Calculated properties

DFT (PBE) predicts that magnesium hafnate (space group R3c) has a unit cell volume (hexagonal axes, Z = 6) of 347.3 Å³ and a volume per atom of 11.58 Å³.
DFT (PBEsol) predicts that Ag1 Se1 Tl1 (space group P4/nmm) has a unit cell volume of 145.8 Å³ and a number of atoms in the cell of 6.